Within GGA-PBEsol, Ti6CuPd in Pm-3, no. 200 is found to have a ρ(300 K) of 65.8 micro-ohm cm. Within r²SCAN, Y3CuAu2Cd2In in Amm2, no. 38 is found to have a σ_abs/V for a small spherical nanoparticle in water at λ = 400–700 nm of 20 μm²/μm³ and a σ_abs/V for a small spherical nanoparticle in water at λ = 700–1350 nm of 5.6 μm²/μm³. Within r2SCAN+rVV10, R-3 BaSnF6(01-12) on F-43m AlSb(110) is found to have a work per unit area to separate the interface into two free surfaces of 0.443 J/m2, a shortest distance across the interface of 1.80 angstrom and an interfacial dipole of 0.0973 eV. Within r²SCAN, La2CoRhN in P4/mmm, no. 123 is found to have a shear modulus G of 40.1 GPa, a Young's modulus E of 107 GPa, a Poisson's coefficient ν of 0.34, a crystallographic density Dx of 7.76 g/cm³, a bulk modulus (K) of 108 GPa and a universal elastic anisotropy index of 1.7. Within r2SCAN+rVV10, P4mm PbTiO3(210) with a P4/nmm BaZrN2(001) overlayer is found to have a shortest distance across the interface of 1.90 angstrom and an interfacial dipole of -1.81 eV. C16H28N10O10Zn in P-1, no. 2 was studied in r2SCAN+rVV10, where its electron effective mass at 10° from the a axis equals 7.5 m_0 and its effective mass of electrons at an angle of 4° to the crystallographic b axis equals 37 m_0. BaCu2GeSe4 in I222 (+1.5% biaxial strain in the (001) plane) was studied in PET-MAD-S 1.6+D3(BJ) (machine-learned potential), where its lowest q = 0 optical phonon frequency ν_opt (minus sign if imaginary) equals -25.24 cm-1. Within r2SCAN+U, CsNaNpF6 in P-31c is found to have a spontaneous magnetization of 0.17 T. C20H22Ag2F12O4S4 in P-1, no. 2 was studied in r2SCAN+rVV10, where its silver electric field gradient (Vzz) equals 8.85 ×10²¹ V/m² and its ηQ(Ag) equals 0.71. Within SevenNet-0 (machine-learned potential), Ta2TiN3 in Amm2, no. 38 is found to have a lowest q = 0 optical phonon frequency ν_opt (minus sign if imaginary) of 91.78 cm-1. MnAu7 in Fm-3m was studied in r²SCAN, where its average partial charge on manganese by Bader partitioning equals 1.07 e and its average partial charge on gold by Bader partitioning equals -0.15 e. Within r2SCAN with spin–orbit coupling, negative charge carriers (e⁻) in Ca3Si2O7 in P21/c, no. 14 is found to have a peak relaxation-time-normalized power factor at 300 K of 3.0 ×10¹⁰ W/(m K² s), a peak relaxation-time-normalized power factor at 600 K of 8.2 ×10¹⁰ W/(m K² s) and a peak relaxation-time-normalized power factor at 900 K of 15 ×10¹⁰ W/(m K² s). Within r²SCAN, UIrSi in Pnma, no. 62 is found to have a calculated energy band gap of 0.00 eV. Sc6CuIn2 in P-62m was studied in r²SCAN, where its mean Sc Bader volume equals 14.9 Å3, its mean Cu Bader volume equals 33.6 Å3 and its mean In Bader volume equals 39.7 Å3. Ag5Zn2Ga5 in C2/m, no. 12 was studied in r²SCAN, where its C44 equals 18.9 GPa, its C55 equals 25.9 GPa, its C66 equals 19.8 GPa, its C15 equals -20.3 GPa, its C25 equals -8.9 GPa and its C35 equals -13.9 GPa. Within r2SCAN+rVV10, Sn6SeS5 in C2/m, no. 12 is found to have a Sn 5s partial density of states at the Fermi level per eV per Sn atom of 0.001, a Sn 5p partial density of states at the Fermi level per eV per Sn atom of 0.002, a Se 4p partial density of states at the Fermi level per eV per Se atom of 0.001 and a S 3p partial density of states at the Fermi level per eV per S atom of 0.001.